DFT results

La2MnInSe5 in Cmc2_1, No. 36 was studied in r2SCAN+rVV10, where its unit cell volume (Z = 4) equals 904.3 Å³.